DFT results

Ba2GeAsP in P21/m was studied in HSE06, where its computed band gap Eg equals 0.00 eV.

Al2CuRh4Mn in P4/mmm was studied in r2SCAN, where its average Bader charge of Mn equals 0.87 e, its average Bader charge of Rh equals -1.25 e, its average Bader charge of Cu equals 0.18 e and its average Bader charge of Al equals 1.98 e.

FeVZr in Amm2 was studied in r2SCAN, where its n(Zr 4d) per atom summed over filled states equals 3.2, its Zr 4d-band center vs. EF (occupied states) equals -1.77 eV, its n(V 3d) per atom summed over filled states equals 3.9, its V 3d-band center vs. EF (occupied states) equals -1.51 eV, its n(Fe 3d) per atom summed over filled states equals 6.7 and its Fe 3d-band center vs. EF (occupied states) equals -2.47 eV.

tin ditelluride in R-3m was studied in r2SCAN+rVV10, where its Te 5p-band center vs. EF (occupied states) equals -2.43 eV.

P-type conduction in barium zirconate in I4/mcm was studied in r2SCAN+SOC, where its S (900 K, doping 1e+18 cm⁻³) equals 856 μV K⁻¹, its S (900 K, doping 1e+19 cm⁻³) equals 658 μV K⁻¹, its S (900 K, doping 1e+20 cm⁻³) equals 459 μV K⁻¹ and its S (900 K, doping 1e+21 cm⁻³) equals 262 μV K⁻¹.

Within r2SCAN with HSE06 band edges, a substitutional F impurity at the O site in AgLa3O6 in P2/m (2l site at (0.5, 0.25, 0.5)) (remark: further charges may be stable) is found to have a number of unpaired electrons per defect of charge +1 of 0.00 and a number of unpaired electrons per defect of charge 0 of 1.

Within r2SCAN, Al2V3C(111) surface in P4132 (V3C3-terminated, with 3 V beneath) is found to have a workfunction of 4.33 eV.

Mo4TaNb in P3m1 was studied in PET-MAD-S 1.6 (machine-learned potential), where its heat of formation equals -0.07 eV per atom.

Within r2SCAN, RuCuF7 in Imma is found to have a vib. free energy (50 K) of 55 meV/atom, a vib. free energy (100 K) of 52 meV/atom, a vib. free energy (200 K) of 37 meV/atom, a vib. free energy (298 K) of 14 meV/atom, a vib. free energy (600 K) of -93 meV/atom and a vib. free energy (1000 K) of -293 meV/atom.

Within r2SCAN+SOC, CuLaSi in P63/mmc (remark: The undoped crystal's own electrons and holes change the coefficient by 10 μV/K or more up to 10²¹ per cm³ at 300 K, up to 10²¹ at 600 K and up to 10²¹ at 900 K, and the second set's often at heavier doping and lower temperature too. Those values, of which some even have their sign reversed, hang on the overlap, and on giving electrons and holes the same relaxation time. r2SCAN can close a real gap. HSE06 gives these bands no gap) is found to have an intrinsic Seebeck coefficient along the c axis at 300 K of -22 μV K⁻¹ and an intrinsic Seebeck coefficient along the c axis at 900 K of -56 μV K⁻¹.

Within r2SCAN, BaSr3Zn in Pm-3m is found to have an unscreened Drude ħω_p of 2.05 eV, a lowest plasmon energy of 4.08 eV, an energy width of the transparent range above the plasmon of 0.00 eV, a −ε1/ε2 at 633 nm of 0.85, a solar absorptance of an opaque sample of 40 % and a visible transmittance T_vis at a film thickness of 10 nm of 55 %.

Within DD-r2SCANH with spin-orbit coupling, SrSi7P10 in P1 is found to have a computed band gap Eg of 1.43 eV.

Within r2SCAN+rVV10, PuIn2YSe4 in P2/m is found to have a net spin moment of 0.00 μB/atom.

Within r2SCAN, Au2Ag3Zr2 in Cmmm is found to have a ρλ product along the least favorable axis of 27.4 ×10⁻¹⁶ Ω m².

ULu2O6 in P-3m1 was studied in r2SCAN, where its calculated density equals 10.24 g/cc, its formation energy with respect to competing phases equals 31 meV/atom and its cohesive energy of the solid equals 7.13 eV per atom.

Within r2SCAN+rVV10, CuPd2Ba8 in C2/m is found to have a nearest-neighbour Pd–Pd distance of 2.83 Å, a Ba–Cu nearest-neighbor distance of 3.08 Å and a Ba–Pd nearest-neighbor distance of 3.10 Å.

AlSiB3N3Te in P-3 was studied in r2SCAN, where its computed band gap Eg equals 0.46 eV.

The (112) surface of CeCo2GeC in Cmcm was studied in r2SCAN, where its Ead of H using r²SCAN equals -1.043 eV, its E_ads of CO (r2SCAN) equals -2.68 eV and its r2SCAN adsorption energy of H relative to that of CO equals 1.63 eV.

Within MS-B86bl, Al4CoNi in P3m1 is found to have a net spin moment of 0.13 μB/atom.

BiAlZn2O6 in R3 was studied in PBEsol, where its heat of formation equals -1.62 eV per atom.

A F monovacancy in Be3ZnRbF9 in P-6c2 (Wyckoff 12l, (x, y, z) = (0.08, 0.42, 0.12), allowed chemical potentials minimizing the defect's ΔHf) was studied in r2SCAN with HSE06 band edges, where its formation energy with the Fermi level at midgap equals 0.72 eV.

Co4Ir in C2/m was studied in PET-OMat-S (machine-learned potential) (remark: without LO-TO splitting), where its highest phonon wavenumber at q = 0 (without LO–TO splitting) equals 247 cm⁻¹.

L12 titanium trialuminide was studied in r2SCAN, where its bulk modulus B0 equals 116 GPa. In the lab, TiAl3 (tI8, I4/mmm) shows a bulk modulus of 105.6 GPa (polycrystal, average of single-crystal constants).

Co16Zr6Si7 G phase was studied in r2SCAN, where its calculated density equals 7.61 g/cc, its formation energy with respect to competing phases equals -50 meV/atom, its cohesive energy of the solid equals 5.51 eV per atom and its DOS at EF equals 0.43 per eV per atom.